DFT results

| Crystal | Space group | Method | Result |
|---|---|---|---|
| RuB | P-6m2 | SCAN | volume of the conventional unit cell 19.94 Å³; number of atoms in the cell 2 |
| α-platinum dioxide | P-3m1 | vdW-DF-C09 | cell volume 33.57 Å³; number of formula units Z 1 |